crystal	space group	case	theory	remark	result
ordered Ba0.75Sr0.25F2	I4/mmm, #139	-	DFT-r2SCAN	-	ab-plane effective electron mass 0.58 mₑ; electron m* (∥ c) 0.62 mₑ
SrMgSi (strontium magnesium silicide)	Pnma, #62	vacant Mg site (VMg)	r²SCAN with HSE06 band edges	-	(-1/0) charge transition level above the VBM 0.01 eV; (-1/0) charge transition level below the CBM 0.35 eV; (-2/-1) charge transition level above the VBM 0.03 eV; (-2/-1) charge transition level below the CBM 0.32 eV
Cu3Au(111) on ThO2(111) (fluorite structure)	-	-	r²SCAN+rVV10	-	equilibrium interface separation d_eq 2.29 Å
La5RuSn2	Pbam	-	DFT-r2SCAN	-	absorption cross section per particle volume (C_abs/V) for a small sphere immersed in water, 400 to 700 nm 15 μm²/μm³; absorption cross section per particle volume (C_abs/V) for a small sphere immersed in water, 700 to 1350 nm 5.6 μm²/μm³
Ba3Tc2O7 (barium technetium oxide)	I4/mmm, #139	-	DFT-r2SCAN	-	separation of the two highest valence bands in the VBM spin channel 0.00 eV
Pd7AsP2	I4/mmm	-	DFT-r2SCAN	-	elastic constant C11 227 GPa; elastic constant C12 146 GPa; elastic constant C13 127 GPa; elastic constant C33 230 GPa; elastic constant C44 46.6 GPa; elastic constant C66 4.9 GPa
KBiMn2Cl8 (potassium bismuth manganese chloride)	P-1, #2	-	r²SCAN+U+rVV10	-	average K Bader charge 0.86 e; average Bi Bader charge 1.78 e; average Mn Bader charge 1.46 e; average Cl Bader charge -0.69 e
Pd2NiSn intermetallic	P4/mmm, #123	-	DFT-r2SCAN	-	average v_F 1.808 10⁵ m/s; modulus of rigidity (Hill average) 68.74 GPa; Hill-averaged Young's modulus 182.1 GPa; C11 238.7 GPa; C12 143.7 GPa; C13 135.3 GPa
NbC	P63/mmc	neutral C vacancy (site 1 of 2), 48-atom cell	DFT-r2SCAN	-	mean outward relaxation of the nearest neighbours around the defect 0.044 Å; maximum host-atom displacement Δr_max 0.051 Å
Sc6GeS5	C2/m, #12	-	DFT-r2SCAN	-	absorption cross section per particle volume (C_abs/V) for a small sphere immersed in water, 400 to 700 nm 21 μm²/μm³; absorption cross section per particle volume (C_abs/V) for a small sphere immersed in water, 700 to 1350 nm 22 μm²/μm³
BaSr8As6 (barium strontium arsenide)	R-3, #148	-	r²SCAN+rVV10	-	calculated VBM–CBM gap 1.04 eV
BiZn2O2(PO4)	Pnma, #62	-	DFT-r2SCAN	-	F_vib(50 K) 72 meV/atom; F_vib(100 K) 70 meV/atom; F_vib(200 K) 59 meV/atom; F_vib(298 K) 41 meV/atom; F_vib(600 K) -49 meV/atom; F_vib(1000 K) -223 meV/atom
BaTiNb2O8 (barium titanium niobium oxide)	C2/m, #12	-	DFT-r2SCAN	-	elastic constant C44 35.3 GPa; elastic constant C55 26.3 GPa; elastic constant C66 28.2 GPa; elastic constant C15 -21.3 GPa; elastic constant C25 -7.1 GPa; elastic constant C35 -7.6 GPa
C13H10Cl2O3S	P-1, #2	-	r²SCAN+rVV10	-	elastic constant C24 -0.4 GPa; elastic constant C25 0.0 GPa; elastic constant C26 -3.2 GPa; elastic constant C34 -0.6 GPa; elastic constant C35 2.0 GPa; elastic constant C36 -1.8 GPa
NaNiPaSe3 (sodium nickel protactinium selenide)	Cmcm, #63	-	DFT-r2SCAN	-	cell volume per atom 23.2 A^3/atom
C6H11N9O10	P21, #4	N 1s core level, reference: TiN, in space group 225	DFT-r2SCAN	-	BE relative to the VBM 401.47 eV; shift in binding energy 4.30 eV; initial-state CLS 1.86 eV; relaxation contribution to the binding energy shift 2.43 eV
Bi2Te3/phosphorene bilayer	-	-	r²SCAN+rVV10	-	adhesion energy 16.66 meV/Å^2; interface spacing 3.479 Å; interface dipole -0.046 eV
Cu2Ga2Te3Se	C2, #5	-	r²SCAN and r²SCAN+rVV10	-	highest LO frequency of the IR-active modes 238 1/cm
MgZrCo intermetallic	Cmcm, #63	-	DFT-r2SCAN	-	orbital-resolved DOS at E_F for Zr 4d (eV⁻¹ per Zr atom) 0.76; orbital-resolved DOS at E_F for Co 3d (eV⁻¹ per Co atom) 0.51
foordite SnNb2O6	-	N dopant on an O site (NO), 8f (0.22, 0.06, 0.35)	DFT-HSE06	further charges may be stable	(-1/0) charge transition level above the VBM 0.33 eV; (-1/0) charge transition level below the CBM 2.17 eV
Sc2RuAg	P4/mmm	-	DFT-r2SCAN	-	temperature coefficient of resistivity at 300 K 0.36 % per K; resistivity ρ at T = 77 K 2.1 uOhm cm; electrical resistivity ρ at 300 K of a 8 nm wire oriented along the most favourable of the three axes 12 uOhm cm; current-weighted MFP at 300 K 11 nm; Drude momentum relaxation time at 300 K 16 fs; electronic contribution to the thermal conductivity at 300 K (Wiedemann–Franz law) 63 W/(m·K)
BaMgGaGe2 (barium magnesium gallium germanide)	I-4m2, #119	-	DFT-r2SCAN	-	electronic DOS at the Fermi energy 0.40 per eV per atom
CaZn2Al4 intermetallic	Cmmm, #65	-	DFT-r2SCAN	-	absolute value of eQV_zz/h at the zinc nucleus 5.19 MHz; highest nuclear quadrupole resonance frequency of zinc 1.51 MHz
ZnAlSbTe	Pmm2, #25	(012) face	r²SCAN+rVV10	may be polar	surface formation energy 0.68 J/m^2
La3TaO7 (lanthanum tantalum oxide)	P-1, #2	-	DFT-r2SCAN	-	heat of formation -3.64 eV/atom
Tl2CrNpSe4 (thallium chromium neptunium selenide)	P2/m, #10	-	r²SCAN+rVV10	-	density of states at the Fermi level with spin-orbit coupling 0.39 per eV per atom
Ni2GaSe2S	Cc	-	DFT-r2SCAN	-	plasma frequency ω_p 0.43 eV; r.m.s. Fermi speed 1.42 ×10⁵ m/s; bulk resistivity × electron mean free path 469 ×10⁻¹⁶ Ω m²; min. plasma freq. 0.25 eV; largest principal value of ω_p 0.64 eV; electrical resistivity times electron mean free path (ρ·λ) for transport along the best axis 262 ×10⁻¹⁶ Ω m²
BaPbSi (barium lead silicide)	Pmn21, #31	-	DFT-r2SCAN	-	crystal density 6.00 g/cm^3; energy above the convex hull of competing phases 48 meV/atom; cohesive energy per atom 3.68 eV/atom
P-4m2 InGaP2(112) [zincblende (110)] on F-43m SiGe(110), fit 2	-	-	r²SCAN+rVV10	not checked against measurements	VBO (InGaP2 relative to SiGe) -0.60 eV; CBO (InGaP2 relative to SiGe) 0.10 eV
ZrVZn4 intermetallic	F-43m, #216	-	DFT-r2SCAN	-	plasma frequency ω_p 2.34 eV; r.m.s. Fermi speed 3.06 ×10⁵ m/s; bulk resistivity × electron mean free path 29.0 ×10⁻¹⁶ Ω m²; spin polarization of the current -51 %
GaNbO4 (gallium niobium oxide)	C2/m, #12	vacant Ga site (VGa)	r²SCAN with HSE06 band edges	-	unpaired electron number in the q = +2 state 1; unpaired electron number in the q = +1 state 2; unpaired electron number in the q = 0 state 1; unpaired electron number in the q = -1 state 0.00; unpaired electron number in the q = -3 state 0.00
Hf2PdGa2 intermetallic	P4/mbm, #127	-	DFT-r2SCAN	-	cell volume per atom 17.5 A^3/atom